Simulation summary

formula  space group  system  method  remark  result
β-lithium aluminide  Fd-3m  under 15 GPa  r²SCAN  -  directionally averaged bare plasma frequency 2.570 eV; direction-averaged ρλ 38.62 10⁻¹⁶ Ω m²
RhMg  Pm-3m  using the RhAl cell parameters  rev-vdW-DF2  -  directionally averaged bare plasma frequency 7.564 eV; direction-averaged ρλ 7.232 10⁻¹⁶ Ω m²
SrCd  Pm-3m  applied [001]–[110] shear of +1.12%  r²SCAN  doubtful: the differences between the cells may be largely numerical noise or rounding  directionally averaged bare plasma frequency 5.166 eV; direction-averaged ρλ 13.82 10⁻¹⁶ Ω m²
AuCu3-type YIn3  -  -  GGA-PBEsol  -  directionally averaged bare plasma frequency 6.440 eV; direction-averaged ρλ 10.78 10⁻¹⁶ Ω m²; Poisson's ratio νH in the Hill approximation 0.291; longitudinal wave velocity of the polycrystalline aggregate 3.692 km s⁻¹; transverse acoustic velocity vT in polycrystalline form 2.003 km s⁻¹; Debye temperature from elastic constants 231.3 K
AgIn  P3m1  -  GGA-PBEsol  -  directionally averaged bare plasma frequency 8.082 eV; in-plane Drude plasma frequency 8.068 eV; c-axis unscreened plasma energy 8.111 eV; direction-averaged ρλ 9.349 10⁻¹⁶ Ω m²; ρλ perpendicular to the c-axis 9.258 10⁻¹⁶ Ω m²; ρλ product along [001] 9.539 10⁻¹⁶ Ω m²
MoGeSi  Fdd2  -  r²SCAN  -  directionally averaged bare plasma frequency 1.884 eV; direction-averaged ρλ 52.19 10⁻¹⁶ Ω m²
Hf2TiSi3  P-3m1  -  r²SCAN  -  directionally averaged bare plasma frequency 2.516 eV; in-plane Drude plasma frequency 2.298 eV; c-axis unscreened plasma energy 2.903 eV; direction-averaged ρλ 38.74 10⁻¹⁶ Ω m²; ρλ perpendicular to the c-axis 44.15 10⁻¹⁶ Ω m²; ρλ product along [001] 31.11 10⁻¹⁶ Ω m²
Ag2Ga3  P-3m1  -  r²SCAN  -  directionally averaged bare plasma frequency 7.936 eV; in-plane Drude plasma frequency 7.740 eV; c-axis unscreened plasma energy 8.315 eV; direction-averaged ρλ 9.300 10⁻¹⁶ Ω m²; ρλ perpendicular to the c-axis 9.844 10⁻¹⁶ Ω m²; ρλ product along [001] 8.375 10⁻¹⁶ Ω m²
Cu3Au-type PtCu3  -  -  GGA-PBEsol  -  directionally averaged bare plasma frequency 6.620 eV; direction-averaged ρλ 8.597 10⁻¹⁶ Ω m²
B2 IrAl  Pm-3m  -  r²SCAN  -  directionally averaged bare plasma frequency 4.350 eV; direction-averaged ρλ 24.01 10⁻¹⁶ Ω m²
Ir2GeSi  Fm-3m  -  r2SCAN+D3(BJ)  doubtful  directionally averaged bare plasma frequency 7.401 eV; direction-averaged ρλ 8.227 10⁻¹⁶ Ω m²
hexagonal close-packed lanthanum  -  -  GGA-PBEsol  -  directionally averaged bare plasma frequency 5.275 eV; in-plane Drude plasma frequency 5.100 eV; c-axis unscreened plasma energy 5.609 eV; direction-averaged ρλ 8.387 10⁻¹⁶ Ω m²; ρλ perpendicular to the c-axis 9.004 10⁻¹⁶ Ω m²; ρλ product along [001] 7.375 10⁻¹⁶ Ω m²